Simulation summary

| Crystal | Space group | Case | Functional | Valence band maximum below the vacuum level [eV] |
|---|---|---|---|---|
| rock-salt CsF (210) | #225 | terminated by CsF over CsF, from the bulk band edges | hybrid DFT (HSE06) | 6.74 |